Computed values

DFT-r2SCAN gives BiMgTi(PO4)3 (space group R3c) a magnitude of C$_{Q}$(Mg) of 4.99 MHz, a frequency of the uppermost Mg NQR line of 1.50 MHz, a main component V$_{zz}$ of the EFG tensor at Ti of 0.138 ×10²¹ V/m², a (V$_{xx}$ − V$_{yy}$)/V$_{zz}$ at the Ti site of 0.00, a magnitude of C$_{Q}$(Ti) of 0.822 MHz and a frequency of the uppermost Ti NQR line of 0.176 MHz.